First-principles data

| compound | symmetry | theory | result |
|---|---|---|---|
| Ce2Ac3UN6 | C2/m, No. 12 | DFT-r2SCAN | density of states at the Fermi level with spin-orbit coupling 0.31 per eV per atom |
| SrFe4Am3O12 | Pm, No. 6 | r2SCAN+U | number of electrons in occupied 3d states per Fe atom 5.7; occupied Fe 3d band centre relative to E_F -6.31 eV; number of electrons in occupied 6d states per Am atom 1.2; occupied Am 6d band centre relative to E_F -4.19 eV; number of electrons in occupied 5f states per Am atom 6.1; occupied Am 5f band centre relative to E_F -1.08 eV |
| C16H10N4 | P-1, No. 2 | r2SCAN+rVV10 | energy offset between the first and second valence bands 0.67 eV |
| weberite-type Ag2ZnAlF7 | - | DFT-HSE06 | high-frequency dielectric constant 2.38; optical refractive index 1.54; linear birefringence 0.006; reflectance R (hν < E_g) 0.045; electronic polarizability 10.4 Å³ per formula unit |